Formula  Symmetry  Theory  Volume [Å3/atom]
Pt$_{6}$CrY  P4/mmm, no. 123  DFT-r2SCAN  16.1